Calculated properties

r2SCAN meta-GGA predicts that Co₂Au₂In₃Sb₃ (No. 156) has a cell volume of 209.9 Å³ and a number of formula units Z of 1.
DFT (PBEsol) predicts that WTaC₂ (No. 123) has a cell volume V of 42.43 Å³ and a number of atoms in the cell of 4.
PET-OMAD-S (machine-learned potential) predicts that chalcopyrite AlCuTe₂ has a unit cell volume of 431.6 Å³ and a number of atoms in the cell of 16.
EAM (force field) gives Ag₄Ni₅ (No. 139) a unit cell volume of 255.7 Å³ and a number of atoms in the cell of 18.
r2SCAN meta-GGA predicts that TiCuKSe₃ (No. 63) has a unit cell volume (24 atoms) of 547.7 Å³.
r2SCAN meta-GGA predicts that VCeOTe₂ (No. 12) has a unit-cell volume (Z = 4) of 452.4 Å³.
MACE-MPA-0 (machine-learned potential) predicts that Zn₃LiPd₂Y₆ (No. 107) has a unit cell volume (24 atoms) of 547.1 Å³.
r2SCAN meta-GGA predicts that V₂O₅H₃ (No. 8) has a volume of the unit cell of 172.8 Å³ and a number of formula units Z of 2.
MACE-MPA-0 (machine-learned potential) gives GaNiSc₂ (No. 123) a cell volume of 69.59 Å³ and a number of formula units Z of 1.
r2SCAN meta-GGA predicts that CsCl-type AuCs has a unit cell volume (2 atoms) of 78.60 Å³ and a volume per atom of 39.30 Å³.
GFN1-xTB (tight binding) predicts that PbSi₅C₆ (No. 156) has a volume of the unit cell of 145.9 Å³ and a number of formula units Z of 1.
DFT (PBEsol) gives NbCa₂N₃ (No. 15) a unit cell volume (Z = 4) of 362.3 Å³.
r2SCAN meta-GGA predicts that Sn₃Ti₂HfB₂O₉N₂ (No. 143) has a unit-cell volume (38 atoms) of 608.4 Å³.
PBE+D3 gives green phase CuDy₂BaO₅ a volume of the conventional unit cell of 491.0 Å³ and a number of atoms in the cell of 36.
r2SCAN meta-GGA predicts that KC₂O₃F₃ (No. 1) has a unit cell volume (9 atoms) of 127.7 Å³.
MACE-MPA-0 (machine-learned potential) gives In₃HgZn₂Ba₆ (No. 71) a volume of the conventional unit cell of 895.2 Å³, a number of atoms in the cell of 24 and a volume per atom of 37.30 Å³.
PET-OMat-S (machine-learned potential) gives MoSi (No. 65) a unit cell volume (Z = 2) of 58.27 Å³ and a volume per atom of 14.57 Å³.
r2SCAN meta-GGA predicts that Si₄GeSn₃ (No. 25) has a volume of the conventional unit cell of 204.0 Å³, a number of formula units Z of 1 and a volume per atom of 25.50 Å³.
DFT (PBEsol) predicts that Mn₄PbSeTe₄ (No. 160) has a cell volume (hexagonal axes, 30 atoms) of 936.4 Å³.
r2SCAN+rVV10 predicts that Pb2ZrO5 (P21/c) has a unit cell volume (32 atoms) of 456.6 Å³.
r2SCAN+D3(BJ) gives CO₂ (No. 167) (remark: doubtful) a volume of the unit cell (hexagonal axes) of 1002 Å³, a number of atoms in the cell of 72 and a volume per atom of 13.92 Å³.
DFT (PBE) gives Li₂SbNbO₆ (No. 146) a unit-cell volume (hexagonal axes) of 322.3 Å³ and a number of formula units Z of 3.
r2SCAN meta-GGA predicts that Al₈Sc₃La (No. 156) has a cell volume V of 230.2 Å³ and a number of formula units Z of 1.
r2SCAN meta-GGA predicts that Sc₂Ge (No. 62) has a volume of the conventional unit cell (12 atoms) of 242.2 Å³.
MACE-MPA-0 (machine-learned potential) predicts that ZrTiSi4 (Amm2) has a unit-cell volume of 186.3 Å³, a number of formula units Z of 2 and a volume per atom of 15.52 Å³.
r2SCAN+rVV10 gives C40 TaGe₂ a cell volume V of 143.0 Å³, a number of formula units Z of 3 and a volume per atom of 15.89 Å³.
r2SCAN+rVV10 predicts that chalcopyrite SnZnP₂ (No. 122) has a conventional cell volume of 357.8 Å³ and a number of atoms in the cell of 16.
r2SCAN+rVV10 predicts that CdPbTeO₆ (No. 102) has a unit cell volume (18 atoms) of 233.6 Å³.
PET-OMat-S (machine-learned potential) predicts that W3MoSi8 (C2/m) has a unit cell volume of 327.7 Å³ and a number of formula units Z of 2.
BEEF-vdW gives GaIn₃N₂SbAs (No. 8) a unit cell volume of 356.0 Å³, a number of atoms in the cell of 16 and a volume per atom of 22.25 Å³.
r2SCAN meta-GGA predicts that CuSc₃O₆ (No. 2) has a unit cell volume of 108.0 Å³ and a number of atoms in the cell of 10.
r2SCAN meta-GGA gives Y3OsZn2 (P4/mmm) a cell volume of 130.0 Å³, a number of atoms in the cell of 6 and a volume per atom of 21.66 Å³.